Calculated properties

Formula; Symmetry; Method; Result; measured
tetragonal LiMgPt3Zn; P4mm, #99; r2SCAN meta-GGA; "ρ 13.35 g/cm³; decomposition energy ΔEd (compound minus competing phases) 40 meV atom⁻¹; atomization energy per atom 4.32 eV/atom; Fermi-level density of states 0.247 per eV per atom"; -
trigonal CuF (copper monofluoride); P3121, #152; r2SCAN+D4; ρ 5.79 g/cm³; -
L21 Rh2TiSn; -; r2SCAN meta-GGA; "ρ 9.85 g/cm³; atomization energy per atom 5.41 eV/atom; Fermi-level density of states 0.99 per eV per atom"; -
cubic Y3UOs4; Im-3m, #229; DFT (PBE); "ρ 13.36 g/cm³; decomposition energy ΔEd (compound minus competing phases) 169 meV atom⁻¹; atomization energy per atom 6.64 eV/atom; Fermi-level density of states 0.49 per eV per atom"; -
orthorhombic CuHCl2F; Pnma, #62; DFT (PBEsol); "ρ 3.13 g/cm³; Fermi-level density of states 0.24 per eV per atom"; -
cubic NiRuBe2; Fm-3m, #225; r2SCAN meta-GGA; "ρ 7.63 g/cm³; atomization energy per atom 4.98 eV/atom; Fermi-level density of states 0.48 per eV per atom"; -
monoclinic NaNbO2(OH)2; Pc, #7; DFT (PBEsol); ρ 3.70 g/cm³; -
cubic ThTl3; Pm-3m, #221; r2SCAN meta-GGA; "ρ 12.65 g/cm³; decomposition energy ΔEd (compound minus competing phases) -65 meV atom⁻¹; atomization energy per atom 3.28 eV/atom; Fermi-level density of states 0.65 per eV per atom"; density 13.11 g/cm³ (L12, 298 K, X-ray powder diffraction)
Li3Sc3Nb2C4; P-3m1; r2SCAN meta-GGA; "ρ 3.43 g/cm³; decomposition energy ΔEd (compound minus competing phases) 28 meV atom⁻¹; atomization energy per atom 5.53 eV/atom; Fermi-level density of states 0.27 per eV per atom"; -
orthorhombic MgCrP; Pnma, #62; r2SCAN meta-GGA; "ρ 3.76 g/cm³; decomposition energy ΔEd (compound minus competing phases) 80 meV atom⁻¹; atomization energy per atom 3.37 eV/atom"; -
orthorhombic NaLaSn; Pnma, #62; r2SCAN meta-GGA; "ρ 4.98 g/cm³; atomization energy per atom 3.37 eV/atom; Fermi-level density of states 0.038 per eV per atom"; -
BaRuH8; I422; r2SCAN meta-GGA; "ρ 3.93 g/cm³; decomposition energy ΔEd (compound minus competing phases) -26 meV atom⁻¹; atomization energy per atom 3.03 eV/atom"; -
monoclinic Na2LiFeF6; P21/c, #14; r2SCAN+U; ρ 3.33 g/cm³; -
hexagonal YNiP; P63/mmc, #194; r2SCAN meta-GGA; "ρ 5.88 g/cm³; decomposition energy ΔEd (compound minus competing phases) -54 meV atom⁻¹; atomization energy per atom 5.39 eV/atom; Fermi-level density of states 0.53 per eV per atom"; -
AgSbTe2; Fd-3m; r2SCAN+rVV10; "ρ 7.25 g/cm³; decomposition energy ΔEd (compound minus competing phases) 9 meV atom⁻¹; atomization energy per atom 2.84 eV/atom; Fermi-level density of states 0.21 per eV per atom"; AgSbTe2 (Fm-3m): density 7.12 g/cm³ (X-ray density)
rhombohedral Cs2Pb2Te3; R32, #155; r2SCAN meta-GGA; "ρ 4.44 g/cm³; decomposition energy ΔEd (compound minus competing phases) 141 meV atom⁻¹; atomization energy per atom 2.68 eV/atom"; -
Cu(IO3)2; P21; r2SCAN+rVV10; "ρ 5.43 g/cm³; decomposition energy ΔEd (compound minus competing phases) -48 meV atom⁻¹; atomization energy per atom 3.13 eV/atom"; density 5.275 g/cm³ (α, monoclinic)
orthorhombic BiReO4; Cmcm, #63; r2SCAN meta-GGA; "ρ 9.57 g/cm³; decomposition energy ΔEd (compound minus competing phases) 3 meV atom⁻¹; atomization energy per atom 5.11 eV/atom; Fermi-level density of states 0.16 per eV per atom"; -
TlInPo; P-3m1; r2SCAN+rVV10; "ρ 8.66 g/cm³; atomization energy per atom 2.67 eV/atom; Fermi-level density of states 0.223 per eV per atom"; -
triclinic FeWF6; P-1, #2; r2SCAN+U; ρ 5.29 g/cm³; -
orthorhombic KInBr4 (potassium tetrabromoindate); Pnna, #52; r2SCAN+rVV10; "ρ 3.80 g/cm³; decomposition energy ΔEd (compound minus competing phases) -3 meV atom⁻¹; atomization energy per atom 2.92 eV/atom"; -
K2CrSbF6; R-3m; r2SCAN+U; "ρ 3.34 g/cm³; decomposition energy ΔEd (compound minus competing phases) 304 meV atom⁻¹"; -
TaTiC2; P4/mmm; DFT (PBEsol); "ρ 10.01 g/cm³; mean nearest-neighbour distance 2.184 angstrom; mean nearest-neighbour (NN) distance of tantalum for a coordination number of 6 2.189 angstrom; mean nearest-neighbour (NN) distance of titanium for a coordination number of 6 2.189 angstrom"; -
orthorhombic Y3SbTe2Cl2; Cmmm, #65; r2SCAN+rVV10; "ρ 4.76 g/cm³; decomposition energy ΔEd (compound minus competing phases) 39 meV atom⁻¹; atomization energy per atom 4.85 eV/atom"; -
hexagonal Ti3ZrN4; P-6m2, #187; DFT (PBEsol); "ρ 6.083 g/cm³; mean nearest-neighbour distance 2.139 angstrom; lattice parameter a 2.978 angstrom; unit-cell edge length c 10.33 angstrom; average Ti-site bond length (6 nearest neighbors) 2.128 angstrom"; -
Y3FePd2Al3; P-62m; r2SCAN meta-GGA; "ρ 5.80 g/cm³; atomization energy per atom 4.68 eV/atom; Fermi-level density of states 0.601 per eV per atom"; -
tetragonal NaZnAlAs2; I-4m2, #119; r2SCAN meta-GGA; "ρ 4.00 g/cm³; decomposition energy ΔEd (compound minus competing phases) 89 meV atom⁻¹; atomization energy per atom 2.87 eV/atom"; -
rhombohedral Li3Ni4F18; R3, #146; r2SCAN+U; "ρ 3.78 g/cm³; decomposition energy ΔEd (compound minus competing phases) 23 meV atom⁻¹"; -
tetragonal CuInSe2 (copper indium selenide); P41212, #92; r2SCAN meta-GGA; "ρ 5.40 g/cm³; decomposition energy ΔEd (compound minus competing phases) 55 meV atom⁻¹; atomization energy per atom 3.34 eV/atom"; "CuInSe2 (I-42d): cohesive energy 3.239 eV per atom (heat of atomization); CuInSe2 (chalcopyrite, I-42d): density 5.77 g/cm³"
triclinic ZrNbI5; P-1, #2; r2SCAN+D4; "ρ 5.62 g/cm³; decomposition energy ΔEd (compound minus competing phases) 14 meV atom⁻¹"; -
tetragonal LuHfN; P4/nmm, #129; r2SCAN meta-GGA; "ρ 12.31 g/cm³; atomization energy per atom 6.49 eV/atom; Fermi-level density of states 0.48 per eV per atom"; -
rhombohedral CuNiF6; R-3, #148; r2SCAN meta-GGA; "ρ 4.52 g/cm³; atomization energy per atom 3.52 eV/atom; Fermi-level density of states 0.33 per eV per atom"; -